According to r2SCAN meta-GGA, Cu₂Ga₂SO₃ (Cm, No. 8) has a calculated band gap of 0.5 eV.
According to r2SCAN meta-GGA, Ce3Rh4Si4 (Immm) has a hydrostatic bulk modulus of 111 GPa.
At the r²SCAN+rVV10 level, BaY₂Te₄ (Pnma, No. 62) (calculated at 600 K) shows a lattice thermal conductivity of 0.96 W/(m K), an isotopically pure lattice thermal conductivity of 0.96 W/(m K), a lattice thermal conductivity in 100 nm grains of 0.82 W/(m K), a lattice thermal diffusivity of 0.83 mm²/s, an isochoric heat capacity of 1.16 MJ/(m³ K) and a heat capacity weighted anharmonic linewidth percent of frequency of 3.1.
At the r2SCAN meta-GGA level, aluminum substituting for hafnium in a-O₄₅.₄₅Hf₁₈.₁₈Si₁₈.₁₈N₁₈.₁₈ (site-averaged, EF at VBM, μ from fcc Al and hcp Hf) (remark: the same calculation in HSE06 failed its lab check in oxides; a learned potential made the glass) shows a formation energy (charge 0) of 3.52 eV and a formation energy (charge -1) of 3.83 eV.
According to r²SCAN+rVV10, a-Sb₂₆Se₇₄ (at.%) has a harmonic heat capacity (500 K) of 0.273 J/(g K) and a harmonic heat capacity (600 K) of 0.274 J/(g K).
According to r²SCAN+rVV10 with HSE06 band edges, Pm-3m Ni3Si(111) on P63/mmc MoTe2(0001) (remark: this method failed a lab check: a barrier's change between two metals on one substrate) has an electron barrier of 0.33 eV and a hole barrier of 0.88 eV.
At the r2SCAN meta-GGA level, Ca₅Sn₂Sb (I4/mcm, No. 140) shows a field gradient Vzz (Sn) of 21.2 ×10²¹ V/m², a field gradient's asymmetry (Sn) of 0.28, a field gradient Vzz (Sb) of 0.32 ×10²¹ V/m², a field gradient's asymmetry (Sb) of 0.00, a quadrupole coupling size (Sb) of 4.22 MHz and a highest NQR line (Sb) of 1.27 MHz.
At the PET-MAD-S 1.6 (machine-learned potential) level, BiTeF (P6₃mc, No. 186) (remark: without LO-TO splitting) shows a top optical phonon of 213 cm-1.
According to r²SCAN shifted to the HSE06 gap, Mg₂PSe (Cm, No. 8) has a refractive index at long wavelengths of 2.35, an electronic permittivity of 5.51, a refractive index at 589 nm of 2.52, a birefringence at long wavelengths of 0.211, a birefringence at 589 nm of 0.239 and an onset of direct absorption at 1 per μm of 2.55 eV.
At the vdW-DF3-opt2 level, TiZrSe₃Te (P3m1, No. 156) shows an energy of formation of -1.1 eV/atom.
According to r²SCAN+U, Mn₂Fe₃Nb(PO₄)₆ (R3, No. 146) has a field gradient Vzz (Nb) of -1.10 ×10²¹ V/m², a field gradient's asymmetry (Nb) of 0.00, a quadrupole coupling size (Nb) of 8.54 MHz and a highest NQR line (Nb) of 1.42 MHz.
According to r2SCAN meta-GGA, MgHfZrPd(1 0 0) surface (P4mm, No. 99) (outermost layer MgHf, subsurface ZrPd) has a work function of 3.2 eV.
According to r²SCAN+rVV10, W₅Si₃ (110) grown on hexagonal CdSe (112̄0) has a shortest distance across of 2.42 Å and an interface dipole of 0.13 eV.
At the BSE on r²SCAN level, NF₃·3HF (R3̄, No. 148) shows a linear dichroism of the N K edge of 16.74 Mb and a depth of the N K edge's first peak under the conduction band by the Bethe-Salpeter equation of 9.5 eV.
According to mTASK, AuPF₆ (F4̄3m, No. 216) has a mean electron mass of 0.73 m_e.
At the r2SCAN meta-GGA level, Sr₃Pd₂Si₄ (C2/m, No. 12) shows a colour CIELAB (L*) of 73, a colour CIELAB (a*) of 0.00, a colour CIELAB (b*) of 12 and a colour CIELAB (C*) of 12.
At the r2SCAN meta-GGA level, Cu₇ZnAl₄ (P1̄, No. 2) shows a permittivity at 633 nm (ε1) of -7.7 and a permittivity at 633 nm (ε2) of 24.
At the HSEsol level, NbW₂S₃Se₃ (P3m1, No. 156) shows a calculated band gap of 0.0 eV.
According to r²SCAN+rVV10, Sr₂SnGeN (P2₁/m, No. 11) has an elastic constant (C11) of 118 GPa, an elastic constant (C12) of 20.3 GPa, an elastic constant (C13) of 26.2 GPa, an elastic constant (C22) of 114 GPa, an elastic constant (C23) of 25.5 GPa and an elastic constant (C33) of 76.0 GPa.
At the r2SCAN meta-GGA level, Ag₂VO₂(AsO₄) (P1̄, No. 2) shows a bulk modulus of 64 GPa.
At the r2SCAN meta-GGA level, Sc₂Au₂Zn (P4/mbm, No. 127) shows a plasma frequency of 4.58 eV, a rms Fermi velocity of 4.51 ×10⁵ m/s, a resistivity times mean free path of 11.5 ×10⁻¹⁶ Ω m², a lowest plasma frequency of 3.96 eV, a highest plasma frequency of 5.61 eV and a resistivity times mean free path along best axis of 7.03 ×10⁻¹⁶ Ω m².
At the r²SCAN+rVV10 level, CuAlSiSe₄ (I4̄, No. 82) shows a lattice thermal conductivity along a at 300 K by the Boltzmann equation in r2SCAN of 5.91 W/(m K), a lattice thermal conductivity along b at 300 K by the Boltzmann equation in r2SCAN of 5.91 W/(m K), a lattice thermal conductivity along c at 300 K by the Boltzmann equation in r2SCAN of 8.07 W/(m K), a free path beyond which half of the heat is carried at 300 K by the Boltzmann equation in r2SCAN of 112.6 nm, a mean lattice thermal conductivity with one isotope of each element at 300 K by the Boltzmann equation in r2SCAN of 6.75 W/(m K) and a share of the heat-carrying phonons' scattering that is by four-phonon collisions at 300 K by the Boltzmann equation in r2SCAN of 8.9 %.
At the r²SCAN+rVV10 level, Ga₂TeSe₂ (I4₁md, No. 109) shows a rms displacement along one axis at 298 K (Ga) of 0.117 Å, a rms displacement along one axis at 298 K (Te) of 0.148 Å and a rms displacement along one axis at 298 K (Se) of 0.113 Å.
At the r²SCAN with HSE06 band edges level, neodymium substituting for barium in BaMgO₂ (Cmcm, No. 63) (remark: further charges may be stable) shows a unpaired electrons outside 4f shells (charge +1) of 0.00 and a unpaired electrons outside 4f shells (charge 0) of 1.
At the r2SCAN meta-GGA level, RbAu(SeO₄)₂ (C2/m, No. 12) shows an electron Frohlich coupling of 6.06, a hole Frohlich coupling of 10.2 and a mean longitudinal polar phonon of 36 meV.
At the HSE06 with spin–orbit coupling level, electrons in BeCdSn2P4 (I-4) shows a highest power factor over relaxation time (with a coefficient of at least 100 microvolt per K, 300 K) of 6.1 ×10¹⁰ W/(m K² s) and a highest power factor over relaxation time (with a coefficient of at least 100 microvolt per K, 600 K) of 38 ×10¹⁰ W/(m K² s).
According to HSE06 hybrid DFT, (COS)(CO₂)₅ (Pc, No. 7) has a calculated least direct gap of 6.16 eV.
At the r2SCAN meta-GGA level, CsBO₂ (R3̄c, No. 167) shows an electron Frohlich coupling of 4.82, an electron polaron binding of 143 meV, an electron polaron mass of 2.0 m_e and a mean longitudinal polar phonon of 27 meV.
According to r2SCAN meta-GGA, SrAg₉Zn₂ (I4₁/amd, No. 141) has a field gradient Vzz (Zn) of 1.67 ×10²¹ V/m², a field gradient's asymmetry (Zn) of 0.98, a quadrupole coupling size (Zn) of 4.93 MHz and a highest NQR line (Zn) of 1.31 MHz.
According to r2SCAN meta-GGA, LiAc₂RuO₆ (C2/m, No. 12) has a largest spin moment within a sphere of 1.55 μB.
According to r²SCAN+U, Ca₂InMoO₆ (P2₁/c, No. 14) has a largest spin moment within a sphere of 0.53 μB and a best other order less best altermagnet of -0.8 meV per magnetic atom.
According to r²SCAN with spin–orbit coupling, Rb₆AlSb₃ (P2₁/m, No. 11) (remark: The undoped crystal's own electrons and holes change the coefficient by 10 μV/K or more up to 10¹⁸ per cm³ at 600 K and up to 10¹⁹ at 900 K, and the second set's often at heavier doping and lower temperature too. Those values, of which some even have their sign reversed, hang on the gap, and on giving electrons and holes the same relaxation time. r2SCAN usually makes a gap too narrow. HSE06 gives these bands a gap of 0.89 eV) has a undoped Seebeck coefficient with scattering by density of states (600 K) of -629 μV/K and a undoped Seebeck coefficient with scattering by density of states (900 K) of -419 μV/K.